Within GGA-PBEsol, VMo3N4 in P-6m2 (+3.6% shear strain between [0001] and [1-100]) is found to have an electron-phonon coupling constant λ of 0.673 and an electronic mean free path ℓ at room temperature of 4.740 nm.
TaHfMo2P4 in Amm2 (on the lattice of TaNbMo2P4) was studied in GGA-PBEsol, where its electron-phonon coupling constant λ equals 0.169 and its electronic mean free path ℓ at room temperature equals 12.03 nm.
Sc3RuGaAl2Ge2 in Amm2 was studied in r²SCAN (remark: doubtful), where its electron-phonon coupling constant λ equals 0.189 and its electronic mean free path ℓ at room temperature equals 8.807 nm.
Within r²SCAN, CaPdCu in Imma is found to have an electron-phonon coupling constant λ of 0.141 and an electronic mean free path ℓ at room temperature of 22.68 nm.